crystal  symmetry  case  method  remark  result
Fr2ZrW3O12  C2  interstitial O  r2SCAN with HSE06 band edges  -  zero phonon line (electron capture at charge +1) 2.80 eV; relaxation energy (electron capture at charge +1) 1.39 eV; mean phonon energy (electron capture at charge +1) 72 meV; lower bound on the Huang Rhys factor (electron capture at charge +1) 19.3; classical barrier to nonradiative capture (electron capture at charge +1) 0.36 eV; emission peak if radiative (electron capture at charge +1) 1.42 eV
KLaS₂  #166  Tb substituting for La (TbLa)  r2SCAN+rVV10 with HSE06 band edges  -  zero phonon line (electron capture at charge +1) 3.15 eV; relaxation energy (electron capture at charge +1) 0.70 eV; mean phonon energy (electron capture at charge +1) 23 meV; lower bound on the Huang Rhys factor (electron capture at charge +1) 30.7; classical barrier to nonradiative capture (electron capture at charge +1) 2.13 eV; emission peak if radiative (electron capture at charge +1) 2.45 eV
monoclinic double perovskite Sr₂InNbO₆  -  La substituting for Sr (LaSr)  r2SCAN with HSE06 band edges  further charges may be stable  zero phonon line (hole capture at charge 0) 4.39 eV; relaxation energy (hole capture at charge 0) 0.88 eV; mean phonon energy (hole capture at charge 0) 76 meV; lower bound on the Huang Rhys factor (hole capture at charge 0) 11.5; classical barrier to nonradiative capture (hole capture at charge 0) 3.53 eV; emission peak if radiative (hole capture at charge 0) 3.51 eV
NaLi₂CuBr₄  #121  H interstitial (Hᵢ)  r2SCAN+rVV10 with HSE06 band edges  -  zero phonon line (electron capture at charge 0) 2.25 eV; relaxation energy (electron capture at charge 0) 1.31 eV; mean phonon energy (electron capture at charge 0) 45 meV; classical barrier to nonradiative capture (electron capture at charge 0) 0.17 eV; emission peak if radiative (electron capture at charge 0) 0.95 eV; emission width at 300 K (electron capture at charge 0) 0.68 eV
ordered MgTe₀.₅Se₀.₅  #156  Gd substituting for Mg (GdMg), at (0, 0, 0), Wyckoff 1a  r2SCAN+rVV10 with HSE06 band edges  further charges may be stable  zero phonon line (hole capture at charge 0) 2.44 eV; relaxation energy (hole capture at charge 0) 0.31 eV; mean phonon energy (hole capture at charge 0) 28 meV; lower bound on the Huang Rhys factor (hole capture at charge 0) 10.9; classical barrier to nonradiative capture (hole capture at charge 0) 3.67 eV; emission peak if radiative (hole capture at charge 0) 2.13 eV
rhombohedral YOF  #166  Mo interstitial (Moᵢ)  HSE06  further charges may be stable  zero phonon line (hole capture at charge +1) 4.14 eV; relaxation energy (hole capture at charge +1) 1.23 eV; mean phonon energy (hole capture at charge +1) 48 meV; lower bound on the Huang Rhys factor (hole capture at charge +1) 25.5; classical barrier to nonradiative capture (hole capture at charge +1) 1.72 eV; emission peak if radiative (hole capture at charge +1) 2.91 eV
ordered Ga₀.₂₅Al₀.₇₅As  #215  Fe substituting for Ga (FeGa)  r2SCAN with HSE06 band edges  -  zero phonon line (hole capture at charge -1) 1.05 eV; relaxation energy (hole capture at charge -1) 0.08 eV; emission peak if radiative (hole capture at charge -1) 0.96 eV; emission width at 300 K (hole capture at charge -1) 0.15 eV
HfO2  Pca21  P on O's site, site 4a at 0.13 0.43 0.36  r2SCAN with HSE06 band edges  further charges may be stable  zero phonon line (hole capture at charge -1) 3.26 eV; mean phonon energy (hole capture at charge -1) 56 meV; emission peak if radiative (hole capture at charge -1) 2.33 eV
In(SeO3)(OH)  P-1  Zr on In's site, site 2i at 0.31 0.69 0.49  r2SCAN with HSE06 band edges  -  zero phonon line (hole capture at charge -1) 3.90 eV; relaxation energy (hole capture at charge -1) 2.03 eV; mean phonon energy (hole capture at charge -1) 31 meV; lower bound on the Huang Rhys factor (hole capture at charge -1) 66.6; classical barrier to nonradiative capture (hole capture at charge -1) 0.43 eV; emission peak if radiative (hole capture at charge -1) 1.86 eV
CdZn₂Te₃  #9  Te-on-Cd antisite defect (TeCd)  r2SCAN+rVV10 with HSE06 band edges  -  zero phonon line (hole capture at charge -1) 1.35 eV; relaxation energy (hole capture at charge -1) 0.65 eV; mean phonon energy (hole capture at charge -1) 9 meV; lower bound on the Huang Rhys factor (hole capture at charge -1) 70.8; classical barrier to nonradiative capture (hole capture at charge -1) 0.18 eV; emission peak if radiative (hole capture at charge -1) 0.69 eV
AgCuZnSiTe₄  #82  Cr substituting for Zn (CrZn)  r2SCAN+rVV10 with HSE06 band edges  further charges may be stable  zero phonon line (hole capture at charge -1) 0.70 eV; relaxation energy (hole capture at charge -1) 0.09 eV; emission peak if radiative (hole capture at charge -1) 0.61 eV; emission width at 300 K (hole capture at charge -1) 0.16 eV
X1-Y₂SiO₅  -  Fe substituting for Y (FeY), 4e (0.03, 0.13, 0.23)  r2SCAN with HSE06 band edges  -  zero phonon line (hole capture at charge -1) 3.41 eV; relaxation energy (hole capture at charge -1) 1.08 eV; mean phonon energy (hole capture at charge -1) 60 meV; lower bound on the Huang Rhys factor (hole capture at charge -1) 18.0; classical barrier to nonradiative capture (hole capture at charge -1) 1.25 eV; emission peak if radiative (hole capture at charge -1) 2.33 eV